At the HSE06+D3(BJ) level, monoclinic selenium (C2/m) shows a volume of the conventional unit cell (16 atoms) of 428.6 Å³.

At the MACE-MPA-0+D3(BJ) (machine-learned potential) level, rhombohedral ordered Sc0.5Al0.5N (R-3m) shows a cell volume V (hexagonal axes, 12 atoms) of 116.8 Å³.

At the r2SCAN level, monoclinic Sc4GeSe3 (P2/c) shows a unit cell volume (16 atoms) of 330.1 Å³.

According to SevenNet-l3i5 (machine-learned potential), cubic Pt6Y2B (Fm-3m) has a cell volume (Z = 4) of 600.8 Å³.

At the PBE level, cubic cobalt diarsenide (Pa-3) shows a unit-cell volume (Z = 4) of 191.7 Å³ and a volume per atom of 15.98 Å³.

At the PBEsol level, cubic RhCa2 (Fm-3m) shows a unit cell volume (12 atoms) of 316.2 Å³ and a volume per atom of 26.35 Å³.

At the r2SCAN level, Sr2BiNbO6 (P1) shows a unit cell volume of 312.8 Å³ and a number of formula units Z of 2.

At the SevenNet-0 (machine-learned potential) level, cubic Ti2PbBaO6 (Fm-3m) shows a cell volume V of 513.0 Å³, a number of atoms in the cell of 40 and a volume per atom of 12.82 Å³.